Computed values

At the MACE-MPA-0 (machine-learned potential) level, Zr2Ta2CoIrSi4 (C222) shows a unit cell volume (Z = 2) of 325.7 Å³ and a volume per atom of 16.28 Å³. According to WC, B3 N6 Na1 Pb2 Sr2 (Fmmm, orthorhombic) has a unit cell volume of 856.8 Å³, a number of formula units Z of 4 and a volume per atom of 15.30 Å³. At the r2SCAN+rVV10 level, Be1 Cd2 Hg1 Te4 (I4̄2m, tetragonal) shows a unit cell volume (Z = 2) of 496.3 Å³. At the DFT (PBEsol) level, ZrNi6Al (P4/mmm) shows a unit cell volume of 93.96 Å³, a number of formula units Z of 1 and a volume per atom of 11.74 Å³. According to optB88-vdW, GeS (R3m) has a unit cell volume (hexagonal axes, 6 atoms) of 129.8 Å³ and a volume per atom of 21.63 Å³. According to r2SCAN+rVV10, Al6 Ni2 Pt1 Rh3 (P4mm, tetragonal) has a unit cell volume (Z = 1) of 154.3 Å³. According to r2SCAN+rVV10, CsTlCl₃ (cesium thallium trichloride) (Fm3̄m, cubic) has a unit cell volume (Z = 8) of 1350 Å³. According to EAM (force field), Al4PtNi (Cmmm) (remark: doubtful: it relaxed to a cell whose proportions differ from the given one's by over 8%) has a unit cell volume (Z = 2) of 177.9 Å³.